r²SCAN run on rhombohedral Gd1 Li1 S2 (R-3m, #166) finished: ΔHf = -2.07 eV/atom
r²SCAN run on orthorhombic Ge2 Ni1 Sc3 (Pnma, #62) finished: ΔHf = -0.84 eV/atom
r²SCAN run on monoclinic Ga2 Mn2 Sn1 (C2/m, #12) finished: ΔHf = -0.02 eV/atom
r²SCAN run on monoclinic Ca3 Cu2 Si4 (C2/m, #12) finished: ΔHf = -0.52 eV/atom
HSE06+D3 run on LiZn2InTe4 (I-42m) finished: ΔHf = -0.61 eV/atom
PET-MAD-S 1.6 (machine-learned potential) run on Cu2HgSnSe2STe (Cm) finished: ΔHf = -0.31 eV/atom
PET-MAD-S 1.6+D3(BJ) (machine-learned potential) run on ZnCd3At8 (P-3m1) finished: ΔHf = -0.68 eV/atom
GAM run on tetragonal Ca1 Cu1 Ge2 Ru1 (I-4m2, #119) finished: ΔHf = -0.09 eV/atom
HSE06 run on rhombohedral Ca2 Pt3 Zn1 (R-3m, #166) finished: ΔHf = -0.99 eV/atom
r²SCAN run on tetragonal Lu1 Os2 Si2 (I4/mmm, #139) finished: ΔHf = -0.74 eV/atom
r²SCAN run on monoclinic Ag5 Ba2 Pm1 S6 (C2/m, #12) finished: ΔHf = -1.24 eV/atom
r²SCAN run on monoclinic Cu2 Pt1 Ti1 (Cm, #8) finished: ΔHf = -0.50 eV/atom
LDA run on rhombohedral Pb3 S4 Sn1 (R-3m, #166) finished: ΔHf = -0.69 eV/atom
r2SCAN-L run on monoclinic La2 Nb2 O9 Si1 (C2/m, #12) (remark: doubtful: it includes the strain energy of another functional's geometry) finished: ΔHf = -3.17 eV/atom
BEEF-vdW run on orthorhombic Sc1 Zn2 Zr1 (Cmcm, #63) (remark: doubtful: it includes the strain energy of another functional's geometry) finished: ΔHf = -0.31 eV/atom
revPBE+D3 run on pyrochlore silver antimonate finished: ΔHf = -0.91 eV/atom
r2SCAN+rVV10 run on orthorhombic Cl1 Mn1 S2 Sb1 (Pnma, #62) finished: ΔHf = -0.91 eV/atom
r2SCAN+rVV10 run on triclinic C18H20 (P-1, #2) finished: ΔHf = -0.06 eV/atom
MS1 run on orthorhombic Al3 As2 Ga1 P2 (Cmm2, #35) finished: ΔHf = -0.61 eV/atom
r²SCAN run on hexagonal C1 La5 Sn3 (P63/mcm, #193) finished: ΔHf = -0.75 eV/atom
r²SCAN run on trigonal Rh3 Sb1 Zn2 (P-3m1, #164) finished: ΔHf = -0.47 eV/atom
PBEsol run on Nb3Mo2Al (P4/mmm) finished: ΔHf = -0.16 eV/atom
BLYP run on mixed-valence perovskite CsAuBr3 finished: ΔHf = -0.97 eV/atom
r2SCANh run on rhombohedral In31 O48 Sc1 (R3, #146) finished: ΔHf = -1.89 eV/atom
r2SCAN+rVV10 run on tetragonal Cl5 F1 Re1 Tl2 (I4mm, #107) finished: ΔHf = -1.32 eV/atom
BLYP run on orthorhombic Au4 La2 Nb3 Ta1 (C222, #21) (remark: doubtful: it includes the strain energy of another functional's geometry) finished: ΔHf = -0.17 eV/atom
RPA@PBEsol run on CoZn2 (P-3m1) (remark: doubtful: it includes the strain energy of another functional's geometry) finished: ΔHf = 0.04 eV/atom
r2SCAN+rVV10 run on triclinic Cd1 P15 (P-1, #2) finished: ΔHf = 0.02 eV/atom
PBEsol run on tetragonal Al3 As8 Ga1 In4 (P-4m2, #115) finished: ΔHf = -0.29 eV/atom
LDA run on Li2GeSe3 (Cc) (remark: doubtful: it includes the strain energy of another functional's geometry) finished: ΔHf = -0.77 eV/atom
r2SCAN+U+rVV10 run on RbTlWCl6 (P-31c) finished: ΔHf = -1.33 eV/atom
r²SCAN run on Nb4WMo3 (P4/mmm) finished: ΔHf = -0.11 eV/atom